C3H6KNO5 (P2_1/c, monoclinic)
functional: r2SCAN+rVV10
electrons per atom (filled shells, K 3p): 6.0
band centre from the valence band top (filled shells, K 3p): -11.01 eV
electrons per atom (filled shells, C 2p): 2.2
band centre from the valence band top (filled shells, C 2p): -5.31 eV
electrons per atom (filled shells, O 2p): 4.8
band centre from the valence band top (filled shells, O 2p): -3.16 eV

K2Cd3Te4 (Pnma)
functional: r2SCAN+rVV10
electrons per atom (filled shells, Te 5p): 5.1
band centre from the valence band top (filled shells, Te 5p): -1.54 eV

yttrium hydroxysulfate (Y(SO4)(OH)) (P2_1/c, monoclinic)
functional: r²SCAN
electrons per atom (filled shells, Y 4d): 1.1
band centre from the valence band top (filled shells, Y 4d): -3.58 eV
electrons per atom (filled shells, H 1s): 0.3
band centre from the valence band top (filled shells, H 1s): -5.11 eV
electrons per atom (filled shells, S 3p): 1.2
band centre from the valence band top (filled shells, S 3p): -6.20 eV

C12H8Cl2MnN4 (P2_1/c, monoclinic)
functional: r2SCAN+rVV10
electrons per atom (filled shells, Mn 3d): 5.2
band centre from the valence band top (filled shells, Mn 3d): -1.99 eV
electrons per atom (filled shells, C 2p): 2.4
band centre from the valence band top (filled shells, C 2p): -5.74 eV
electrons per atom (filled shells, N 2p): 3.4
band centre from the valence band top (filled shells, N 2p): -4.49 eV